DFT results

DFT (LDA) gives YScAlN₃ (P3m1) (remark: doubtful: it includes the strain energy of another functional's geometry) a formation energy from the elements of -2.1 eV per atom.
rev-vdW-DF2 predicts that TlSbS₂ (Pm) has a formation energy from the elements of -0.3 eV per atom.
r2SCANh gives hexagonal ZnSe a formation energy from the elements of -0.9 eV per atom. In experiments on ZnSe (F-43m), the formation enthalpy is -163 kJ/mol, or -0.8447 eV/atom (298 K).
PET-OMat-S+D3(BJ) (machine-learned potential) predicts that InAl₂NAs₂ (I4̄m2) has a formation energy from the elements of -0.4 eV per atom.
DFT-r2SCAN gives TiMoSi (P-62m) a formation energy from the elements of -0.6 eV per atom.
r2SCAN+rVV10 predicts that NaGe₂H₂(OH) (R3̄m) has a formation energy from the elements of -0.5 eV per atom.
DFT-r2SCAN gives V₂GaN MAX phase (nonmagnetic calculation) a formation energy from the elements of -0.9 eV per atom.
r2SCAN+rVV10 predicts that Zr5Sn2Te2S10 (Cm) has a formation energy from the elements of -1.4 eV per atom.
DFT-r2SCAN gives Nb₂V₃Ga (R3̄m) a formation energy from the elements of -0.2 eV per atom.
DFT-PBEsol predicts that NbV3Fe4Sb4 (P-43m) has a formation energy from the elements of -0.3 eV per atom.
DFT-r2SCAN gives Na₃(BF₄)F₂ (C2/m) a formation energy from the elements of -3.0 eV per atom.
r2SCAN+rVV10 predicts that Ba₃Ag₂Te₄ (Cm) has a formation energy from the elements of -1.4 eV per atom.
r2SCAN+rVV10 gives Be₂SiF₈ (P3̄m1) a formation energy from the elements of -3.3 eV per atom.
DFT-r2SCAN predicts that AlTiC2 (R-3m) has a formation energy from the elements of -0.2 eV per atom.
DFT-PBEsol gives Li₆Pt₇Al₁₆ (Fm3̄m) a formation energy from the elements of -0.7 eV per atom.
DFT-r2SCAN predicts that NaLiGa₂Te₄ (I4̄) has a formation energy from the elements of -0.7 eV per atom.